formula; symmetry; system; theory; remark; density of states within about 0.2 eV of the Fermi energy [states/eV per atom]; energy difference ΔE with respect to the unstrained lattice [meV/atom]
La2Pd3CuGa4; P-4m2; -0.8% uniaxial strain along [100]; GGA-PBEsol; doubtful; 0.629; 0.362